Crystal & Space group & Theory & Shear modulus [GPa] & Young's modulus [GPa] & measured \\
\hline
Pt2HfIn & P63/mmc & r2SCAN & 49.2 & 135 & - \\
tetragonal BaTl4Te3 & I4/mcm & r²SCAN+rVV10 & 12 & 32 & - \\
Heusler Ru2TiSn & Fm-3m & PBE & 108 & 277 & - \\
Na3TlAg2O6 & C2/m & r²SCAN+rVV10 & 38 & 99 & - \\
tetragonal LaB2C2 & P4/mbm & r²SCAN+rVV10 & 122.7 & 297 & - \\
Ti3BeN & Cmcm & r2SCAN & 120 & 290 & - \\
orthorhombic Cu2SrO3 & Cmmm & r2SCAN & 52 & 135 & - \\
RbB2O3F & P3 & r2SCAN & 31 & 77 & - \\
rhombohedral Be2EuLi3Ge2 & R-3m & r²SCAN+rVV10 & 46.7 & 105 & - \\
monoclinic NbTlOCl4 & C2 & r²SCAN+rVV10 & 15 & 37 & - \\
trigonal PtSeS & P3m1 & r²SCAN+rVV10 & 34 & 82 & - \\
trigonal Ti2MgH6 & P-3m1 & PBE & 51 & 131 & - \\
layered hexagonal MoMgN2 & - & r2SCAN & 202.2 & 483 & - \\
orthorhombic IrW2B2 & Immm & r2SCAN & 176.3 & 454 & - \\
Rb2Ti4O9 & C2/m & r²SCAN+rVV10 & 41 & 105 & - \\
triclinic Cd3As2O8 & P-1 & r2SCAN & 19 & 50 & - \\
scheelite-type MoCaO4 & I41/a & r2SCAN & 40.8 & 105 & shear modulus = 40 GPa (tetragonal, single crystal, 298 K, Hill average of single-crystal constants, adiabatic, ultrasonic pulse), Young's modulus = 103 GPa \\
tetragonal Pt2RhCe & P4/mmm & r2SCAN & 65 & 175 & - \\
PbB2O3F2 & P31m & r²SCAN+rVV10 & 65 & 156 & - \\
HfAu & P4/nmm & r2SCAN & 67 & 175 & - \\
rhombohedral Ni3Mg2Si & R-3m & r2SCAN & 82.9 & 208 & - \\
TmMg3 & P63/mmc & PBE & 17 & 44 & - \\
NaBC5 & Imm2 & r2SCAN & 83 & 204 & - \\
trigonal Na2GeTeO6 & P-31c & r2SCAN & 49 & 126 & - \\
C15 Pt2La & - & PBE & 60 & 158 & - \\
Gd3HgB & Pm-3m & r2SCAN & 27 & 70 & - \\
monoclinic Sc2SrS4 & P2/m & r2SCAN & 36.8 & 91 & - \\
monoclinic NbO2 & P21/c & PBE & 97.9 & 257 & NbO2 (tetragonal, I41/a): shear modulus = 97.19 GPa (296 K, Hill average from single-crystal constants, ultrasonic pulse) \\
orthorhombic CoNbB2 & Pnma & PBE & 173 & 431 & - \\
orthorhombic AuGdBaSe3 & Cmcm & r²SCAN+rVV10 & 26 & 67 & - \\
tetragonal Ga2Ir2Cs & I4/mmm & r2SCAN & 36 & 96 & - \\
trigonal PbNb2C & P-3m1 & r2SCAN & 29 & 78 & - \\